r2SCAN run on BaLaCuO3 [Cmcm] (remark: elastically unstable) finished: second-order elastic constant C11 = 110 GPa, second-order elastic constant C12 = 23.5 GPa, second-order elastic constant C13 = 40.8 GPa, second-order elastic constant C22 = 56.0 GPa, second-order elastic constant C23 = 36.1 GPa, second-order elastic constant C33 = 169 GPa
r2SCAN+rVV10 run on In2ThBr6 [C2/c] finished: second-order elastic constant C11 = 32.0 GPa, second-order elastic constant C12 = 11.5 GPa, second-order elastic constant C13 = 12.0 GPa, second-order elastic constant C22 = 39.0 GPa, second-order elastic constant C23 = 13.8 GPa, second-order elastic constant C33 = 45.9 GPa
r2SCAN+rVV10 run on Mo₃WTe₄Se₄ [P3m1] finished: second-order elastic constant C11 = 161 GPa, second-order elastic constant C12 = 37.0 GPa, second-order elastic constant C13 = 11.4 GPa, second-order elastic constant C33 = 46.4 GPa, second-order elastic constant C44 = 16.8 GPa, second-order elastic constant C14 = 0.0 GPa
r2SCAN+rVV10 run on CsEu2I5 [P21/c] finished: second-order elastic constant C44 = 11.0 GPa, second-order elastic constant C55 = 11.2 GPa, second-order elastic constant C66 = 14.4 GPa, second-order elastic constant C15 = 0.5 GPa, second-order elastic constant C25 = -0.3 GPa, second-order elastic constant C35 = 0.0 GPa
r2SCAN run on PuOsB4 [Pbam] finished: second-order elastic constant C11 = 517 GPa, second-order elastic constant C12 = 105 GPa, second-order elastic constant C13 = 128 GPa, second-order elastic constant C22 = 522 GPa, second-order elastic constant C23 = 123 GPa, second-order elastic constant C33 = 441 GPa
r2SCAN+rVV10 run on C7H5ClN2O2 [P-1] finished: second-order elastic constant C11 = 26.0 GPa, second-order elastic constant C12 = 12.9 GPa, second-order elastic constant C13 = 7.4 GPa, second-order elastic constant C22 = 14.9 GPa, second-order elastic constant C23 = 3.8 GPa, second-order elastic constant C33 = 27.4 GPa
r2SCAN run on Sn₂GeF₆ [P-1] finished: second-order elastic constant C45 = 2.4 GPa, second-order elastic constant C46 = -0.3 GPa, second-order elastic constant C56 = 0.7 GPa
r2SCAN run on NiNbB [Cmcm] finished: second-order elastic constant C11 = 392 GPa, second-order elastic constant C12 = 162 GPa, second-order elastic constant C13 = 200 GPa, second-order elastic constant C22 = 470 GPa, second-order elastic constant C23 = 133 GPa, second-order elastic constant C33 = 441 GPa
r2SCAN run on AlCu₂Ca [P6₃/mmc] finished: second-order elastic constant C11 = 165 GPa, second-order elastic constant C12 = 50.5 GPa, second-order elastic constant C13 = 16.9 GPa, second-order elastic constant C33 = 88.6 GPa, second-order elastic constant C44 = 17.0 GPa
r2SCAN run on CuPtSbSe3 [P212121] finished: second-order elastic constant C44 = 14.3 GPa, second-order elastic constant C55 = 30.9 GPa, second-order elastic constant C66 = 33.5 GPa
r2SCAN+U run on MoCaO₃ [P-1] finished: second-order elastic constant C11 = 264 GPa, second-order elastic constant C12 = 158 GPa, second-order elastic constant C13 = 99.1 GPa, second-order elastic constant C22 = 301 GPa, second-order elastic constant C23 = 99.7 GPa, second-order elastic constant C33 = 311 GPa
r2SCAN run on BaN₄ [P-1] finished: second-order elastic constant C45 = -1.8 GPa, second-order elastic constant C46 = -0.8 GPa, second-order elastic constant C56 = -0.7 GPa
r2SCAN+rVV10 run on PdGeSeS₂ [C2/m] finished: second-order elastic constant C46 = 1.8 GPa
r2SCAN+rVV10 run on CdI2-type ZrTe₂ finished: second-order elastic constant C11 = 76.4 GPa, second-order elastic constant C12 = 15.5 GPa, second-order elastic constant C13 = 10.4 GPa, second-order elastic constant C33 = 37.0 GPa, second-order elastic constant C44 = 14.8 GPa, second-order elastic constant C14 = -4.6 GPa
r2SCAN run on PtLa₅ [Cm] (remark: elastically unstable) finished: second-order elastic constant C46 = -10.3 GPa
r2SCAN run on Pd₈Si₂Bi [C2/m] finished: second-order elastic constant C11 = 168 GPa, second-order elastic constant C12 = 132 GPa, second-order elastic constant C13 = 116 GPa, second-order elastic constant C22 = 198 GPa, second-order elastic constant C23 = 143 GPa, second-order elastic constant C33 = 208 GPa